Calculated properties

1. LaSc5Ir4 in P4/mmm: r2SCAN colour parameter L* 79, CIELAB red-green coordinate a* 1, color parameter b* 11, chroma C* 11